compound & symmetry & functional & result \\
\hline
RhPd5Pt4 & C2/m & r2SCAN & conventional cell volume (Z = 2) 300.2 Å³; volume per atom 15.01 Å³ \\
β-NiZn & Pm-3m, No. 221 & PBE & conventional cell volume 24.25 Å³; number of atoms in the cell 2 \\
K2LiGeCl5 & Cmc21 & r2SCAN+rVV10 & conventional cell volume (36 atoms) 939.6 Å³; volume per atom 26.10 Å³ \\
hexagonal YNi & P63/mmc, No. 194 & r2SCAN & conventional cell volume (4 atoms) 82.56 Å³; volume per atom 20.64 Å³ \\
tetragonal CuSi2BP4 & I-42m, No. 121 & HSE06+D3 & conventional cell volume (Z = 2) 248.3 Å³ \\
trigonal ordered AgZnIn0.75Ga0.25 & P3m1, No. 156 & r2SCAN & conventional cell volume (12 atoms) 220.2 Å³ \\
rhombohedral Ge2BiSb3Te8 & R3m, No. 160 & optB88-vdW & conventional cell volume (hexagonal axes) 1407 Å³; number of atoms in the cell 42; volume per atom 33.50 Å³ \\
monoclinic ordered In0.25Ga0.75P0.25As0.75 & Pm, No. 6 & PET-OMAD-S (machine-learned potential) & conventional cell volume (8 atoms) 186.4 Å³; volume per atom 23.31 Å³ \\
orthorhombic Li3Cu & Pmm2, No. 25 & LDA & conventional cell volume 54.80 Å³; number of formula units Z 1 \\
Nb2VO6 & P42/mnm & PBE+U & conventional cell volume (18 atoms) 218.3 Å³ \\
trigonal GeSi2C2Sn & P3m1, No. 156 & PBEsol & conventional cell volume 92.21 Å³; number of formula units Z 1 \\
hexagonal Ti2CBi & P63/mmc, No. 194 & r2SCAN & conventional cell volume (Z = 2) 127.2 Å³ \\